Calculated properties

We ran r²SCAN+U on VSiO3 [R-3, no. 148] and found that its net moment is 0.00 μB per formula unit. We ran r²SCAN+rVV10 on CaCo2As2 [I4/mmm] and found that its net moment is 1.6 μB per formula unit. When AlCuZr [Imma, no. 74] is calculated with HSE, the net moment is 1.16 μB per formula unit. We ran r²SCAN on Al2NiLi [P63/mmc, no. 194] and found that its net moment is 0.00 μB per formula unit. When KPaOF4 [P-1] is calculated with r²SCAN, the net moment is 0.00 μB per formula unit. We ran r²SCAN+rVV10 on Nb4Sr3O12 [Im-3, no. 204] and found that its net moment is 0.00 μB per formula unit. When Pb3Ru5 [Cmmm, no. 65] is calculated with LDA (remark: another spin order may be lower), the net moment is 0.83 μB per formula unit. When BaH2S2 [Cmc21, no. 36] is calculated with r²SCAN+rVV10, the net moment is 0.00 μB per formula unit. We ran r²SCAN on Mn2Li3CAs2 [C2/m, no. 12] and found that its net moment is 0.00 μB per formula unit. When ZnNi2Y7 [P4/mbm, no. 127] is calculated with r²SCAN, the net moment is 0.73 μB per formula unit. When V4Pb3Ba3O16 [R3, no. 146] is calculated with r²SCAN, the net moment is 0.00 μB per formula unit. We ran BLYP+SOC on Pt4VMnHf2 [Cmmm, no. 65] (remark: another spin order may be lower) and found that its net moment is 5.18 μB per formula unit. When W10Ta5K4N20 [Amm2, no. 38] is calculated with r²SCAN+rVV10, the net moment is 0.00 μB per formula unit. When V5K4O12 [P-3m1, no. 164] is calculated with r²SCAN (remark: another spin order may be lower), the net moment is 5.00 μB per formula unit. We ran PBE+U on VBaCsF7 [Cmcm, no. 63] (remark: another spin order may be lower) and found that its net moment is 1.0 μB per formula unit. When UInBr6 [C2/m, no. 12] is calculated with r²SCAN+rVV10, the net moment is 0.00 μB per formula unit. We ran GGA-PBEsol on PtMn4Fe5 [P4/mmm, no. 123] (remark: another spin order may be lower) and found that its net moment is 14.49 μB per formula unit. When MnTiNbSe4 [P1] is calculated with r²SCAN, the net moment is 0.00 μB per formula unit. We ran r²SCAN on Ta6Hf20KC24Se4 [P2/m, no. 10] and found that its net moment is 0.00 μB per formula unit. We ran r²SCAN+U on CrPtO4 [Cmmm, no. 65] and found that its net moment is 2.00 μB per formula unit. When Sr4PtAl6O12 [I-43m] is calculated with r²SCAN, the net moment is 0.00 μB per formula unit. We ran r²SCAN+rVV10 on HfK4S4 [P-421c, no. 114] and found that its net moment is 0.00 μB per formula unit. We ran optB86b-vdW on Zr2Mg [R-3m, no. 166] and found that its net moment is 0.00 μB per formula unit. We ran r²SCAN+U on Cu2HgO4 [I41/a] and found that its net moment is 0.00 μB per formula unit.